DFT results

Q: What does r2SCAN give for a dilute Cu dopant in cubic Al8Fe5 in I-43m, No. 217 (remark: it replaces Al; with a chemical potential of -0.25 eV for the replaced atom)?
A: The dissolution energy from the elemental solute is -0.48 eV.

Task: estimate the r²SCAN+rVV10 result for trigonal MoS2Se2W in P3m1, No. 156 (remark: without LO-TO splitting).
Answer: ω_max(Γ) 461 cm^-1

Task: estimate the r2SCAN result for trigonal AgBZr in P-3m1, No. 164.
Answer: optical absorption per unit volume of a small spherical particle in water between 400 and 700 nm 20 μm²/μm³ and optical absorption per unit volume of a small spherical particle in water between 700 and 1350 nm 4.5 μm²/μm³

Q: What does PBEsol give for rhombohedral Cd4CuO5 in R3m, No. 160 (under 8 GPa)?
A: The density of states N(E) averaged over approximately E_F ± 0.2 eV is 0.350 states/eV per atom, the near-E_F spin polarization is -44.11 % and the largest single-site spin moment (m_max) is 0.342 μB.

Q: What does r2SCAN give for tetragonal FePd6Ta(110) surface in P4/mmm, No. 123?
A: The surface energy σ is 2.08 J/m^2.

Task: estimate the r2SCAN result for orthorhombic Ca3Pt4Y3 in Amm2, No. 38.
Answer: reflectance at 450 nm 44 %, reflectance at 550 nm 47 %, reflectance at 633 nm 55 % and reflectance at 650 nm 56 %

Task: estimate the r²SCAN+rVV10 result for orthorhombic AgCuS in Cmcm, No. 63.
Answer: bulk modulus B_0 54 GPa

Task: estimate the HSE06 result for N on O's site in LaTaO4 in Cmc21 (site 4a at 0 0.47 0.39) (remark: The perfect crystal gains by a distortion that a defect or a carrier set off in another calculation, so it is probably unstable at 0 K, and these numbers are for the undistorted form).
Answer: (+3/+2) triple donor level above the valence band 1.23 eV and (+3/+2) triple donor level below the conduction band 3.73 eV

Task: estimate the r2SCAN result for the 121Sb Mössbauer parameters of tetragonal Ba2In3Pd4Sb in P-4m2, No. 115.
Answer: Sb isomer shift relative to InSb 0.43 mm/s, quadrupolar coupling constant at the Sb nucleus 6.31 mm/s, main component V_zz of the EFG tensor at Sb -14.4 ×10²¹ V/m² and Sb quadrupolar asymmetry parameter η_Q 0.00

Q: What does r²SCAN+rVV10 give for tetragonal F2Xe in I4/mmm, No. 139?
A: The average Bader volume of Xe is 30.2 Å^3 and the average Bader volume of F is 15.1 Å^3.

Task: estimate the r2SCAN result for Ga 2p in chalcopyrite CuGaSe2 (reference: gallium, in space group 64).
Answer: binding energy relative to the valence band maximum 1117.50 eV, binding energy shift ΔE_B 1.10 eV, initial-state contribution to the binding energy shift 0.39 eV and final-state screening contribution to the chemical shift 0.70 eV

Q: What does rVV10 give for Bi2S2BrCl in Pmm2?
A: The cell volume per atom is 29.8 Å³/atom.

Task: estimate the r2SCAN result for trigonal Be7O8Zn in P3m1, No. 156.
Answer: formation energy from the elements -2.75 eV per atom

Task: estimate the HSE06 result for a (100)-oriented film of Mg2Ru2Sn (film thickness ~10 Å, plane indexed on the ordered lattice, Zn replacing the outermost Mg atoms) (remark: doubtful: the cells may be in different spin or electronic states, so their differences needn't come from the stated change).
Answer: net magnetization 0.28 μB/atom

Q: What does r2SCAN give for monoclinic Au5Y4Zn3 in Pm, No. 6?
A: The average Bader volume of Y is 15.6 Å^3, the average Bader volume of Au is 26.9 Å^3 and the average Bader volume of Zn is 16.7 Å^3.

Task: estimate the r2SCAN result for orthorhombic Ag5As in Cmmm, No. 65.
Answer: unscreened intraband plasma energy 5.64 eV, lowest bare plasma energy over all polarisations 5.18 eV, −ε′/ε″ (633 nm) 0.74, α_s (opaque sample) 32 %, visible transmittance T_vis at a film thickness of 10 nm 29 % and hyperbolic spectral bandwidth Δ(ħω) 0.00 eV

Task: estimate the r2SCAN result for orthorhombic Ag8GeS6(001) surface in Pna21, No. 33.
Answer: surface energy σ 0.41 J/m^2

Task: estimate the r2SCAN result for triclinic Li8NbO6 in P-1, No. 2.
Answer: electron effective mass m* 6.90 m_0

Task: estimate the r2SCAN result for orthorhombic AsLiMo2O9 in Pmmn, No. 59 (remark: has imaginary modes).
Answer: wavenumber of the most imaginary phonon mode -25 cm^-1, phonon cutoff frequency 1041 cm^-1 and ω_LO,max at Γ 1041 cm^-1

Task: estimate the r²SCAN+D4 result for P4S10 in Cc.
Answer: density 1.76 g/cm^3 and ΔE vs. competing phases 28 meV atom⁻¹
Experimentally, P4S10 (P-1) has a density of 2.08 g/cm³.

Task: estimate the r²SCAN+rVV10 result for monoclinic AuLaSb in Cm, No. 8.
Answer: formation energy from the elements -1.04 eV per atom

Q: What does r²SCAN+U shifted to the HSE06 gap give for triclinic Co3O12ScSr6 in P1, No. 1?
A: The lowest photon energy with direct absorption coefficient α_dir ≥ 1 μm⁻¹ is 2.93 eV, the theoretical absorption threshold measured from the band-gap energy is 0.10 eV, the lowest photon energy with direct absorption coefficient α_dir ≥ 10 μm⁻¹ is 3.65 eV, the optical absorption coefficient for vertical transitions at a wavelength of 589 nm is 0.00 per μm and the η_max of an ideal 0.5 μm thick solar cell (direct transitions only) is 5.2 %.

Q: What does r2SCAN give for monoclinic Co2Hf2N5Nb in P2/m, No. 10?
A: The cell volume per atom is 10.8 Å³/atom.

Q: What does r2SCAN give for orthorhombic B2Ru2Y in Fddd, No. 70?
A: The ε_2^inter(3 eV) is 15 and the ε_2^inter(5 eV) is 9.7.